Calculated properties

magnesium oxide
functional: PBE+D3(BJ)
volume of the conventional unit cell: 74.32 Å³
number of formula units Z: 4

LiIn [Fd-3m]
functional: PET-OMat-S (machine-learned potential)
volume of the conventional unit cell: 327.8 Å³
number of atoms in the cell: 16

Nb<sub>2</sub>V<sub>3</sub>Mo [R-3m]
functional: HSE06
volume of the conventional unit cell (hexagonal axes): 276.3 Å³
number of atoms in the cell: 18
volume per atom: 15.35 Å³

Ag<sub>3</sub>Sn<sub>4</sub> [R-3m]
functional: SevenNet-l3i5 (machine-learned potential)
volume of the conventional unit cell (hexagonal axes, 21 atoms): 522.0 Å³
volume per atom: 24.86 Å³

strontium trisulfide [Aea2]
functional: PBEsol
volume of the conventional unit cell: 383.1 Å³
number of atoms in the cell: 16

AlIn<sub>3</sub>N<sub>2</sub>PAs [Pm]
functional: PBEsol
volume of the conventional unit cell (8 atoms): 152.0 Å³

Ti<sub>2</sub>TaMoS<sub>8</sub> [Pmm2]
functional: rev-vdW-DF2
volume of the conventional unit cell (Z = 1): 225.4 Å³
volume per atom: 18.78 Å³

Ti2TaO2N [Pmm2]
functional: r2SCAN
volume of the conventional unit cell (Z = 2): 127.1 Å³